DFT results

compound	symmetry	method	result
monoclinic LiNbO3	C2/m	DFT (r2SCAN)	unit-cell volume (20 atoms) 245.6 Å³
orthorhombic K2WBr3Cl3	Fmm2	SevenNet-l3i5 (machine-learned potential)	unit-cell volume (Z = 4) 1119 Å³
CsMnFeS3	C2221	DFT (r2SCAN)	unit-cell volume 645.6 Å³; number of atoms in the cell 24
hexagonal HfBr3	P63/mcm	rev-vdW-DF2	unit-cell volume (Z = 2) 241.3 Å³
Rb2DyCuCl6	Fm-3m	DFT (PBEsol)	unit-cell volume 1051 Å³; number of atoms in the cell 40; volume per atom 26.27 Å³
triclinic Sc8AlInN10	P-1	MACE-MPA-0 (machine-learned potential)	unit-cell volume 226.3 Å³; number of atoms in the cell 20
hexagonal LiLaGe	P-62m	DFT (PBE)	unit-cell volume (9 atoms) 215.0 Å³
triclinic SnSi2GeO8	P-1	rigid-ion Morse (force field)	unit-cell volume 113.4 Å³; number of formula units Z 1
triclinic Cu2HgBr2I2	P1	PET-OMat-S (machine-learned potential)	unit-cell volume 224.0 Å³; number of atoms in the cell 7
hexagonal CaNiSi2	P63/mmc	hybrid DFT (HSE06)	unit-cell volume 138.8 Å³; number of atoms in the cell 8
monoclinic Mo2SeTe3	P21/m	rev-vdW-DF2	unit-cell volume 293.8 Å³; number of formula units Z 2
cubic RuGe	Pm-3m	AM05	unit-cell volume (Z = 1) 26.93 Å³